AlB2-type MnB2 (P6/mmm) (+0.75% uniaxial strain along [1-100]) was studied in PBEsol+DMFT, where its max. long-lived d moment (PM state) equals 1.818 Bohr magnetons and its largest instantaneous d-shell magnetic moment equals 2.502 Bohr magnetons.

HgCu2GeTeSe3 (No. 8) (at 300 kelvin) was studied in r²SCAN+rVV10, where its lattice thermal conductivity (k_L) equals 1.6 W m-1 K-1, its κ_L (isotopically pure) equals 1.6 W m-1 K-1, its lattice thermal conductivity including grain-boundary scattering (100 nm grains) equals 1.0 W m-1 K-1, its phonon thermal diffusivity equals 0.96 mm²/s, its constant-volume volumetric heat capacity ρc_v equals 1.64 MJ/(m³ K) and its specific-heat-weighted anharmonic phonon linewidth in percent of frequency equals 3.7.

TiMnSr3O7 (No. 107) was studied in r²SCAN+U, where its bulk elastic modulus equals 153 GPa.

Within r2SCAN, Ag4YLa (No. 65) is found to have a CIELAB lightness of 80, a CIELAB a* of -4, a CIELAB yellow-blue coordinate b* of 5 and a C* (CIELAB color) of 6.